First-principles data

We ran r2SCAN on trigonal TiNbMo [P3m1, trigonal] and found that its stiffness coefficient c11 is 231 GPa, its stiffness coefficient c12 is 171 GPa, its stiffness coefficient c13 is 145 GPa, its stiffness coefficient c33 is 227 GPa, its stiffness coefficient c44 is 76.0 GPa and its stiffness coefficient c14 is 9.1 GPa.
We ran r2SCAN on CrFePt6 [P4/mmm] and found that its stiffness coefficient c11 is 336 GPa, its stiffness coefficient c12 is 193 GPa, its stiffness coefficient c13 is 192 GPa, its stiffness coefficient c33 is 336 GPa, its stiffness coefficient c44 is 111 GPa and its stiffness coefficient c66 is 115 GPa.
When (NH4)2In2B2P4O16(OH)2 [P-1] is calculated with r2SCAN, the stiffness coefficient c11 is 113 GPa, the stiffness coefficient c12 is 37.1 GPa, the stiffness coefficient c13 is 49.8 GPa, the stiffness coefficient c22 is 78.5 GPa, the stiffness coefficient c23 is 57.2 GPa and the stiffness coefficient c33 is 128 GPa.
We ran r2SCAN on La2Pd2Al3 [C2/m] and found that its stiffness coefficient c46 is -1.8 GPa.
When monoclinic MnPdAu4 [C2/m, monoclinic] is calculated with r2SCAN (remark: elastically unstable), the stiffness coefficient c11 is 205 GPa, the stiffness coefficient c12 is 131 GPa, the stiffness coefficient c13 is 138 GPa, the stiffness coefficient c22 is 213 GPa, the stiffness coefficient c23 is 62.5 GPa and the stiffness coefficient c33 is 225 GPa.
We ran r2SCAN+U on monoclinic Sr3NiInO6 [C2/c, monoclinic] and found that its stiffness coefficient c11 is 221 GPa, its stiffness coefficient c12 is 74.3 GPa, its stiffness coefficient c13 is 88.3 GPa, its stiffness coefficient c22 is 199 GPa, its stiffness coefficient c23 is 61.6 GPa and its stiffness coefficient c33 is 209 GPa.
We ran r2SCAN on rhombohedral KSb(PO4)2 [R-3, rhombohedral] and found that its stiffness coefficient c11 is 115 GPa, its stiffness coefficient c12 is 5.8 GPa, its stiffness coefficient c13 is 12.6 GPa, its stiffness coefficient c33 is 25.3 GPa, its stiffness coefficient c44 is 22.3 GPa and its stiffness coefficient c14 is 6.5 GPa.
We ran r2SCAN on tetragonal Cr2RuPt9 [P4/mmm, tetragonal] and found that its stiffness coefficient c11 is 321 GPa, its stiffness coefficient c12 is 190 GPa, its stiffness coefficient c13 is 189 GPa, its stiffness coefficient c33 is 334 GPa, its stiffness coefficient c44 is 104 GPa and its stiffness coefficient c66 is 111 GPa.
We ran r2SCAN+rVV10 on BiSe2 [C2/m] and found that its stiffness coefficient c11 is 43.6 GPa, its stiffness coefficient c12 is 16.6 GPa, its stiffness coefficient c13 is 13.1 GPa, its stiffness coefficient c22 is 65.1 GPa, its stiffness coefficient c23 is 5.5 GPa and its stiffness coefficient c33 is 28.8 GPa.
We ran r2SCAN on In2WO6 [Pnnm] and found that its stiffness coefficient c11 is 112 GPa, its stiffness coefficient c12 is 81.5 GPa, its stiffness coefficient c13 is 109 GPa, its stiffness coefficient c22 is 253 GPa, its stiffness coefficient c23 is 114 GPa and its stiffness coefficient c33 is 243 GPa.
When tetragonal Sr3LaSi8 [P-4m2, tetragonal] is calculated with r2SCAN, the stiffness coefficient c11 is 104 GPa, the stiffness coefficient c12 is 39.8 GPa, the stiffness coefficient c13 is 31.0 GPa, the stiffness coefficient c33 is 177 GPa, the stiffness coefficient c44 is 47.6 GPa and the stiffness coefficient c66 is 43.5 GPa.
When monoclinic Sn7F16 [C2/c, monoclinic] is calculated with r2SCAN+rVV10, the stiffness coefficient c44 is 16.7 GPa, the stiffness coefficient c55 is 22.4 GPa, the stiffness coefficient c66 is 6.4 GPa, the stiffness coefficient c15 is -2.9 GPa, the stiffness coefficient c25 is 4.1 GPa and the stiffness coefficient c35 is 2.7 GPa.